DFT results

- MgScSbO5 (space group Cmc2_1, #36): PET-MAD, harmonic, on a structure that the potential relaxed and DFT didn't upper-to-lower edge frequency ratio of the lowest phonon band gap (machine-learning potential, 1 if no gap) 1.06, zero-point vibrational energy (ZPVE) from a machine-learning interatomic potential 72.4 meV/atom, vibrational contribution to the entropy at T = 298 K (ML potential) 135.2 J/(mol K)
- Rh2Sn6Ge (space group P-3m1, #164): PET-MAD, harmonic, on a structure that the potential relaxed and DFT didn't upper-to-lower edge frequency ratio of the lowest phonon band gap (machine-learning potential, 1 if no gap) 1.12, zero-point vibrational energy (ZPVE) from a machine-learning interatomic potential 24.1 meV/atom, vibrational contribution to the entropy at T = 298 K (ML potential) 358.2 J/(mol K)
- Gd2PdAuSe5 (space group P-1, #2): PET-OMat, harmonic, on a structure that the potential relaxed and DFT didn't upper-to-lower edge frequency ratio of the lowest phonon band gap (machine-learning potential, 1 if no gap) 1, zero-point vibrational energy (ZPVE) from a machine-learning interatomic potential 23.2 meV/atom, vibrational contribution to the entropy at T = 298 K (ML potential) 372.6 J/(mol K)
- In4Se3S2 (space group C2/m, #12), element: In: a learned potential, harmonic, on a structure that the potential relaxed and DFT didn't upper-to-lower edge frequency ratio of the lowest phonon band gap (machine-learning potential, 1 if no gap) 1.16, zero-point vibrational energy (ZPVE) from a machine-learning interatomic potential 24.7 meV/atom, vibrational contribution to the entropy at T = 298 K (ML potential) 356.4 J/(mol K), average vibrational frequency of In from a machine-learning potential 102 cm⁻¹, rms displacement of In along one axis at 298 K from a machine-learned potential 0.108 angstrom